Within Eliashberg theory (on r2SCAN's linear response, with PBEsol's spin-orbit correction), ordered ScTe0.8Se0.2 [I4/mmm] (spin-orbit: if heavy) is found to have a ξ_clean (r²SCAN, incl. spin-orbit coupling correction, if any) of 154 nm, a superconducting gap variation across the Fermi surface (r2SCAN, SOC-corrected where applicable) of 105 % and a λep⟨(ħω)²⟩ in r²SCAN, including any correction for spin–orbit coupling of 127 meV². Within Eliashberg theory (on r2SCAN's linear response, with PBEsol's spin-orbit correction), WB2 [R-3m] (spin-orbit: if heavy) is found to have a ξ_clean (r²SCAN, incl. spin-orbit coupling correction, if any) of 267 nm, a superconducting gap variation across the Fermi surface (r2SCAN, SOC-corrected where applicable) of 57 % and a λep⟨(ħω)²⟩ in r²SCAN, including any correction for spin–orbit coupling of 1091 meV².